Simulation summary

Compound & Symmetry & Functional & Result \\
\hline
Pd$_{3}$Sn$_{2}$Ge & #166 & PBE & cell volume V (hexagonal axes) 335.6 Å³; number of atoms in the cell 18 \\
Cs$_{3}$SO$_{4}$H & #215 & mBEEF & unit-cell volume (Z = 1) 221.6 Å³ \\
AlMn$_{3}$Nb$_{2}$ & #123 & PET-OMat-S (machine-learned potential) & unit cell volume 83.86 Å³; number of atoms in the cell 6 \\
carbon ditelluride (CTe$_{2}$) & #72 & HSE06+D3(BJ) & cell volume (Z = 4) 357.6 Å³ \\